Simulation summary

Na₅VO₅(100) surface [Pbcm], terminated by a half layer of Na₂O₂, with 2 O beneath
functional: r²SCAN
height of occupied surface states above the valence-band maximum (VBM): 0.45 eV
mean in-plane tensile surface stress: 0.4 N/m

CuAu3Te2 [R-3m], (0001) surface, ending in half a plane of Cu over Te
functional: r2SCAN+rVV10
height of occupied surface states above the valence-band maximum (VBM): 0.11 eV
mean in-plane tensile surface stress: 0.3 N/m

PtSnTe(210) surface [P2₁3], Te-terminated, with Pt beneath
functional: r²SCAN
height of occupied surface states above the valence-band maximum (VBM): 0.16 eV
mean in-plane tensile surface stress: 0.2 N/m

Sr₃Ge₂B₆O₁₆(010) surface [P1̄], Sr-terminated, with O beneath
functional: r²SCAN
height of occupied surface states above the valence-band maximum (VBM): 0.57 eV
depth of empty surface states below the conduction band minimum: 0.49 eV
mean in-plane tensile surface stress: -0.9 N/m